r2SCAN+D3(BJ) predicts that orthorhombic SO2Cl2 (Fdd2) (P = 6 GPa) has a maximum distance from Cl to its first-shell neighbors of 1.981 angstrom and a ΔV/V of -22.10 %.